First-principles data

With DFT-r2SCAN, we obtain for Rb$_2$Ca(TeO$_3$)$_2$ (No. 166) a volume of the conventional unit cell (hexagonal axes, Z = 3) of 640.5 Å³ and a volume per atom of 19.41 Å³.

With DFT-r2SCAN, we obtain for β-PtAl a unit-cell volume of 28.81 Å³ and a number of atoms in the cell of 2.